Simulation summary

| formula | space group | functional | remark | result | measured |
|---|---|---|---|---|---|
| Na3BaSr2BiSb2 | Amm2, No. 38 | r²SCAN+rVV10 | - | mean Na Bader volume 10.7 Å³; mean Ba Bader volume 31.6 Å³; mean Sr Bader volume 23.4 Å³; mean Bi Bader volume 67.4 Å³; mean Sb Bader volume 59.7 Å³ | - |
| Sr4MnTiO8 (strontium manganese titanium oxide) | Cmmm, No. 65 | r²SCAN+U | - | 11 component of the elastic stiffness tensor in Voigt notation 265 GPa; 12 component of the elastic stiffness tensor in Voigt notation 80.1 GPa; 13 component of the elastic stiffness tensor in Voigt notation 75.9 GPa; 22 component of the elastic stiffness tensor in Voigt notation 249 GPa; 23 component of the elastic stiffness tensor in Voigt notation 79.2 GPa; 33 component of the elastic stiffness tensor in Voigt notation 265 GPa | - |
| InSbSe2 | R-3m, No. 166 | r²SCAN + spin-orbit coupling | The undoped crystal's own electrons and holes change the coefficient by 10 μV/K or more up to 10²⁰ per cm³ at 300 K, up to 10²⁰ at 600 K and up to 10²⁰ at 900 K, and the second set's often at heavier doping and lower temperature too. Those values hang on the overlap, and on giving electrons and holes the same relaxation time. r2SCAN can close a real gap. HSE06 gives these bands no gap | intrinsic Seebeck coefficient along the a axis at room temperature -14 uV/K; intrinsic Seebeck coefficient along the a axis at 600 K 8 uV/K; intrinsic Seebeck coefficient along the a axis at 900 K 18 uV/K; intrinsic c-axis thermopower at room temperature 47 uV/K; intrinsic c-axis thermopower at 600 K 65 uV/K; intrinsic c-axis thermopower at 900 K 60 uV/K | - |
| intermetallic CeAuZn | Pnma, No. 62 | DFT (r2SCAN) | - | E_form -0.68 eV/atom | - |
| CaMnF6 (calcium manganese fluoride) | R-3, No. 148 | hybrid DFT (HSE06) | - | highest Mn on-site moment magnitude within atom-centered spheres 2.53 μ_B | - |
| AlSb(111)A/WSe2(0001) interface, coincidence cell 2 | - | r²SCAN+rVV10 | - | work of separation per unit area 0.316 J/m^2; shortest film–substrate distance 3.50 angstrom; interface dipole Δ 0.132 eV | - |
| HBO2 | Pca21, No. 29 | r²SCAN+rVV10 | - | E_form -2.00 eV/atom | HBO2 (phase not stated): formation enthalpy = -2.04 eV/atom (298 K) |
| Ba3Pd2Cu | Pnma | DFT (r2SCAN) | - | ρ × λ (worst axis) 43.1 ×10⁻¹⁶ Ω m² | - |
| Ba2SrAl2As4 (barium strontium aluminum arsenide) | C2/m, No. 12 | r²SCAN+D3(BJ) | - | average electron effective mass 0.32 m_0 | - |
| ZnPo | F-43m | HSE06 + spin-orbit coupling | - | intrinsic conductivity per unit relaxation time (σ/τ) at room temperature 0.47 ×10¹⁸ per Ω m s; intrinsic conductivity per unit relaxation time (σ/τ) at T = 600 K 1.2 ×10¹⁸ per Ω m s; intrinsic conductivity per unit relaxation time (σ/τ) at T = 900 K 2.2 ×10¹⁸ per Ω m s | - |
| Sc2WFe5B2 (scandium tungsten iron boride) | P4/mbm, No. 127 | DFT (r2SCAN) | - | magnetic moment 0.00 μB/atom | - |
| intermetallic Zr2PdZn | P4/mmm, No. 123 | DFT (r2SCAN) | - | hyperbolic bandwidth 0.00 eV; mean imaginary dielectric constant ε₂ due to interband transitions at wavelengths of 800 to 2500 nm 44 | - |
| intermetallic Sr2Ca6PtAg | Fm-3m, No. 225 | DFT (r2SCAN) | - | elastic shear modulus 10.5 GPa; modulus of elasticity in tension 27.3 GPa; Poisson ratio 0.31; theoretical density 3.01 g/cm^3; bulk modulus −V(∂P/∂V) 23.7 GPa; elastic anisotropy index Aᵁ 0.02 | - |
| intermetallic HfAg4Zn | F-43m, No. 216 | PET-OMat-S (machine-learned potential) | - | G_VRH 32.77 GPa; aggregate Young's modulus Y (VRH) 87.84 GPa; second-order elastic constant C11 119.9 GPa; second-order elastic constant C12 77.66 GPa; second-order elastic constant C44 44.00 GPa; Hill-averaged Poisson ratio 0.340 | - |
| antiperovskite La3InO | - | r²SCAN+rVV10 | - | La-5d N(E_F) per eV per La atom 0.68; La-4f N(E_F) per eV per La atom 0.10; In-5s N(E_F) per eV per In atom 0.005; In-5p N(E_F) per eV per In atom 0.084; O-2p N(E_F) per eV per O atom 0.029 | - |
| intermetallic Zr7Co2Pt2 | Imm2, No. 44 | DFT (r2SCAN) | - | DOS at E_F 0.97 per eV per atom | - |